Calculated properties

Task: estimate the r2SCAN+D3(BJ) result for triclinic C4H6N4O3S2 (P-1).
Answer: conventional cell volume (38 atoms) 397.5 Å³ and volume per atom 10.46 Å³

Task: estimate the LDA result for orthorhombic Cd3SeTe2 (C222).
Answer: conventional cell volume 336.8 Å³, number of atoms in the cell 12 and volume per atom 28.07 Å³

Q: What does HISS give for monoclinic In3SSe (P2/m)?
A: The conventional cell volume (10 atoms) is 258.8 Å³.

Task: estimate the SevenNet-l3i5 (machine-learned potential) result for Ba2CoMoO6 (Fm-3m).
Answer: conventional cell volume 552.4 Å³ and number of formula units Z 4

Task: estimate the PBEsol result for Nd5NSe4 (C2/m).
Answer: conventional cell volume 951.6 Å³ and number of atoms in the cell 40

Q: What does PBEsol give for Ag3PSe4 (P-43m)?
A: The conventional cell volume (Z = 1) is 194.5 Å³.

Task: estimate the PBEsol result for monoclinic Ag5Au3Sn8 (Pm).
Answer: conventional cell volume (Z = 1) 359.4 Å³

Task: estimate the PBE result for TaReB (Fmmm).
Answer: conventional cell volume (24 atoms) 302.3 Å³